First-principles data

* lead(IV) oxide (I4₁/amd), -3% biaxial strain in the (100) plane: PET-MAD-S 1.6 (machine-learned potential) lowest zone-centre optic mode frequency (negative when imaginary) 92.50 1/cm
* knebelite (FeMnO₄Si): HSE06 largest sphere-integrated Mn moment magnitude 4.26 μB, largest sphere-integrated Fe moment magnitude 3.47 μB
* CdGa20P20S (P3): r²SCANh E_form -0.54 eV/atom
* BaCa5 (Cm): r²SCAN nearest-neighbour Ca–Ca distance 3.86 Å, NN Ba–Ca separation 4.01 Å
* CNb₁₀Si₆ (P-31m): r²SCAN average partial charge on niobium by Bader partitioning 0.95 e, average partial charge on silicon by Bader partitioning -1.28 e, average partial charge on carbon by Bader partitioning -1.80 e
* hexaindium heptasulfide (P2₁/m), phosphorus incorporated on the sulfur sublattice, site 2e at 0.24 0.25 0.23, in the growth that favours it most: r²SCAN with HSE06 band edges (remark: further charges may be stable) E_form at the VBM (q = +3) 0.05 eV, E_form at the VBM (q = +2) 0.38 eV, E_form at the VBM (q = +1) 1.12 eV, E_form at the VBM (q = 0) 0.81 eV, E_form at the VBM (q = -1) 0.99 eV
* sodium cadmium oxide Na₁₄Cd₂O₉ (P-3), carbon incorporated on the oxygen sublattice, site 6g at 0.04 0.69 0.66: r²SCAN with HSE06 band edges (remark: further charges may be stable) number of unpaired spins in charge state +4 0.00, number of unpaired spins in charge state +2 0.00, number of unpaired spins in charge state +1 1, number of unpaired spins in charge state 0 2
* Sr-Pd-Ga compound Sr₂PdGa₃ (P-6m2): r²SCAN calculated Eg 0.00 eV